Computed values

compound	space group	theory	result
Tl₂Se₂O₇	P1	DFT-r2SCAN	volume of the conventional unit cell (11 atoms) 200.6 Å³
MgHgZn2S4	Cm	DFT-HSE06	volume of the conventional unit cell 352.9 Å³; number of atoms in the cell 16
benitoite (BaTiSi₃O₉)	-	B3LYP	volume of the conventional unit cell 382.8 Å³; number of atoms in the cell 28
MgZnSSe	P6₃mc	DFT (LDA)	volume of the conventional unit cell 173.9 Å³; number of formula units Z 2
Sc₃As₂S	P-3m1	MACE-MPA-0 (machine-learned potential)	volume of the conventional unit cell (6 atoms) 118.3 Å³; volume per atom 19.71 Å³
Cs₃Ta(O₂)₄	I-42m	DFT-r2SCAN	volume of the conventional unit cell (Z = 2) 458.4 Å³; volume per atom 19.10 Å³
CaHfCd₂Sn₄	P4/mmm	PET-OMAD-S (machine-learned potential)	volume of the conventional unit cell 184.5 Å³; number of formula units Z 1; volume per atom 23.06 Å³
Hf₂N₂S	P-3m1	DFT-HSE06	volume of the conventional unit cell (Z = 1) 71.10 Å³